DFT results

Co5 Hf1 (space group F-43m, #216) by r²SCAN => E above hull 45 meV per atom, cohesion energy 5.12 eV per atom, total DOS at the Fermi energy 0.97 per eV per atom, bare Sommerfeld coefficient 13.74 mJ/(mol K²), D_calc 10.49 g/cm^3, ΔHf (incl. SOC) -0.127 eV per atom
Al9 Cr2 (space group P21/c, #14) by PBEsol+DMFT => electronic specific heat coefficient Cel/T 26.69 mJ/(mol K²)
Mo4 Ta3 Ti2 (space group P-3m1, #164) by r²SCAN => E above hull 46 meV per atom, cohesion energy 6.31 eV per atom, total DOS at the Fermi energy 1.04 per eV per atom, bare Sommerfeld coefficient 22.05 mJ/(mol K²), D_calc 11.45 g/cm^3, ΔHf (incl. SOC) -0.120 eV per atom
Ba1 La1 Se2 (space group R-3m, #166) by r2SCAN+rVV10 => E above hull 28 meV per atom, cohesion energy 5.27 eV per atom, total DOS at the Fermi energy 0.44 per eV per atom, bare Sommerfeld coefficient 4.12 mJ/(mol K²), D_calc 5.74 g/cm^3
Ga2 Sc8 Sn1 (space group C2/m, #12) by r²SCAN => E above hull 61 meV per atom, cohesion energy 4.16 eV per atom, total DOS at the Fermi energy 0.86 per eV per atom, bare Sommerfeld coefficient 22.3 mJ/(mol K²), D_calc 4.26 g/cm^3, ΔHf (incl. SOC) -0.420 eV per atom
Hf1 P4 Sc1 Y2 (space group P2/m, #10) by r²SCAN => E above hull 5 meV per atom, cohesion energy 5.74 eV per atom, total DOS at the Fermi energy 0.19 per eV per atom, bare Sommerfeld coefficient 3.68 mJ/(mol K²), D_calc 5.35 g/cm^3, ΔHf (incl. SOC) -1.721 eV per atom
C4 Ni3 O12 Sr1 (space group R32, #155) by r2SCAN+U => entropy of lattice vibrations at 50 K 20 J/(mol K), entropy of lattice vibrations at 100 K 82 J/(mol K), entropy of lattice vibrations at 200 K 216 J/(mol K), entropy of lattice vibrations at 298 K 328 J/(mol K), entropy of lattice vibrations at 600 K 582 J/(mol K), entropy of lattice vibrations at 1000 K 806 J/(mol K)
Al1 Nb1 Ni6 (space group P-6m2, #187) by r²SCAN => E above hull 52 meV per atom, cohesion energy 5.06 eV per atom, total DOS at the Fermi energy 0.31 per eV per atom, bare Sommerfeld coefficient 5.76 mJ/(mol K²), D_calc 8.52 g/cm^3
non-crystalline Si0.684N0.316:H (21 at.% H, 2.555 g/cc) by r2SCAN+rVV10 (remark: a learned potential made the glass) => phonon entropy at room temperature 1.52 k_B per atom, zero point energy EZP 117 meV per atom
Co1 Ir1 Ru1 (space group Imm2, #44) by r²SCAN => E above hull 114 meV per atom, cohesion energy 5.97 eV per atom, total DOS at the Fermi energy 1.02 per eV per atom, bare Sommerfeld coefficient 7.20 mJ/(mol K²), D_calc 15.15 g/cm^3, ΔHf (incl. SOC) 0.072 eV per atom
Bi1 F1 Mo1 O4 (space group C2/m, #12) by r²SCAN => entropy of lattice vibrations at 50 K 29.4 J/(mol K), entropy of lattice vibrations at 100 K 72.1 J/(mol K), entropy of lattice vibrations at 200 K 142.1 J/(mol K), entropy of lattice vibrations at 298 K 193.9 J/(mol K), entropy of lattice vibrations at 600 K 299.6 J/(mol K), entropy of lattice vibrations at 1000 K 384.3 J/(mol K)
ThRhH4 (space group P21/m) by r²SCAN => E above hull 0.0 meV per atom, cohesion energy 3.97 eV per atom, total DOS at the Fermi energy 0.20 per eV per atom, bare Sommerfeld coefficient 2.76 mJ/(mol K²), D_calc 9.26 g/cm^3, ΔHf (incl. SOC) -0.517 eV per atom
Al1 Ca3 N3 (space group Cmce, #64) by r²SCAN => entropy of lattice vibrations at 50 K 6.3 J/(mol K), entropy of lattice vibrations at 100 K 29.4 J/(mol K), entropy of lattice vibrations at 200 K 87.5 J/(mol K), entropy of lattice vibrations at 298 K 137.2 J/(mol K), entropy of lattice vibrations at 600 K 244.3 J/(mol K), entropy of lattice vibrations at 1000 K 329.7 J/(mol K)
Ag1 Ru1 (space group Pm-3m, #221) by PBEsol+DMFT => electronic specific heat coefficient Cel/T 10.352 mJ/(mol K²)
Ru2ZrSn (space group P4/mmm) by r²SCAN => E above hull 73 meV per atom, cohesion energy 5.97 eV per atom, total DOS at the Fermi energy 0.09 per eV per atom, bare Sommerfeld coefficient 0.88 mJ/(mol K²), D_calc 10.27 g/cm^3, ΔHf (incl. SOC) -0.579 eV per atom
Au1 Sb1 Te1 (space group P3m1, #156) by r2SCAN+rVV10 => E above hull 35 meV per atom, cohesion energy 3.12 eV per atom, total DOS at the Fermi energy 0.37 per eV per atom, bare Sommerfeld coefficient 2.64 mJ/(mol K²), D_calc 9.79 g/cm^3, ΔHf (incl. SOC) -0.083 eV per atom
Al2 Mg1 Ni2 (space group P4/mbm, #127) by r²SCAN => E above hull 81 meV per atom, cohesion energy 4.10 eV per atom, total DOS at the Fermi energy 0.32 per eV per atom, bare Sommerfeld coefficient 3.75 mJ/(mol K²), D_calc 4.83 g/cm^3
Sc2Co2Si2C (space group C2/m) by r²SCAN => E above hull 30 meV per atom, cohesion energy 5.58 eV per atom, total DOS at the Fermi energy 0.56 per eV per atom, bare Sommerfeld coefficient 9.17 mJ/(mol K²), D_calc 4.86 g/cm^3
S4 Te4 V3 W1 (space group P-6m2, #187) by PBEsol+DMFT => electronic specific heat coefficient Cel/T 64.85 mJ/(mol K²)
C1 Ga2 Mn2 Y1 (space group P4/mmm, #123), -1% uniaxial strain along [100] by PBEsol+DMFT => electronic specific heat coefficient Cel/T 49.818 mJ/(mol K²)
Ag14 As1 Au1 (space group Amm2, #38) by r²SCAN => E above hull 39 meV per atom, cohesion energy 2.88 eV per atom, total DOS at the Fermi energy 0.29 per eV per atom, bare Sommerfeld coefficient 10.7 mJ/(mol K²), D_calc 10.61 g/cm^3, ΔHf (incl. SOC) 0.023 eV per atom
Au8 Ca3 Sn1 (space group R3m, #160) by r²SCAN => E above hull 85 meV per atom, cohesion energy 3.62 eV per atom, total DOS at the Fermi energy 0.28 per eV per atom, bare Sommerfeld coefficient 7.9 mJ/(mol K²), D_calc 11.96 g/cm^3, ΔHf (incl. SOC) -0.557 eV per atom
ZrCoNiZn (space group I-4m2) by PBEsol+DMFT => electronic specific heat coefficient Cel/T 12.128 mJ/(mol K²)
Ag2 Cs3 F9 Hg1 (space group P-3m1, #164) by r²SCAN => E above hull 14 meV per atom, cohesion energy 3.19 eV per atom, total DOS at the Fermi energy 0.08 per eV per atom, bare Sommerfeld coefficient 2.9 mJ/(mol K²), D_calc 6.08 g/cm^3, ΔHf (incl. SOC) -2.110 eV per atom
Ba4Ru3O10 (space group Cmce) by r²SCAN => entropy of lattice vibrations at 50 K 42 J/(mol K), entropy of lattice vibrations at 100 K 131 J/(mol K), entropy of lattice vibrations at 200 K 294 J/(mol K), entropy of lattice vibrations at 298 K 422 J/(mol K), entropy of lattice vibrations at 600 K 688 J/(mol K), entropy of lattice vibrations at 1000 K 898 J/(mol K)
Ge2 K1 Ni3 (space group P63/mmc, #194) by a learned potential, harmonic, on a structure that the potential relaxed and DFT didn't => ω_upper/ω_lower of the lowest phonon gap (MLIP, 1 if none) 1.04, ZPE (MLIP) 30.5 meV per atom, vibrational contribution to the entropy at T = 298 K (ML potential) 209.4 J/(mol K)
Ac1 Cu2 F8 Pb1 (space group I-4, #82) by r2SCAN+U => E above hull 121 meV per atom, total DOS at the Fermi energy 0.86 per eV per atom, bare Sommerfeld coefficient 24.2 mJ/(mol K²), D_calc 6.31 g/cm^3, ΔHf (incl. SOC) -2.730 eV per atom
CoPdTeO6 (space group P-31c) by r2SCAN+U => molar heat capacity at constant volume at 50 K 18.0 J/(mol K), molar heat capacity at constant volume at 100 K 57.6 J/(mol K), molar heat capacity at constant volume at 200 K 122.4 J/(mol K), molar heat capacity at constant volume at 298 K 162.0 J/(mol K), molar heat capacity at constant volume at 600 K 205.2 J/(mol K), molar heat capacity at constant volume at 1000 K 216.9 J/(mol K)
calcium carbonate-IIIb (CaCO3) by r²SCAN => molar heat capacity at constant volume at 50 K 13.5 J/(mol K), molar heat capacity at constant volume at 100 K 39.0 J/(mol K), molar heat capacity at constant volume at 200 K 65.5 J/(mol K), molar heat capacity at constant volume at 298 K 79.5 J/(mol K), molar heat capacity at constant volume at 600 K 103.5 J/(mol K), molar heat capacity at constant volume at 1000 K 115.0 J/(mol K) [experiment: CaCO3 (phase not stated): heat capacity 81.25 J/(mol K) (298 K, polymorph not named, listed separately from calcite)]
Ga1 Nb1 Zr1 (space group I4/mmm, #139) by r²SCAN => E above hull 0.0 meV per atom, cohesion energy 5.50 eV per atom, total DOS at the Fermi energy 0.86 per eV per atom, bare Sommerfeld coefficient 6.06 mJ/(mol K²), D_calc 7.44 g/cm^3
Ge1 Pd3 (space group Immm, #71) by r²SCAN => E above hull 88 meV per atom, cohesion energy 4.40 eV per atom, total DOS at the Fermi energy 0.44 per eV per atom, bare Sommerfeld coefficient 4.12 mJ/(mol K²), D_calc 10.87 g/cm^3
Co1 Cr1 Ti2 (space group P4/mmm, #123) by PBEsol+DMFT => electronic specific heat coefficient Cel/T 10.408 mJ/(mol K²)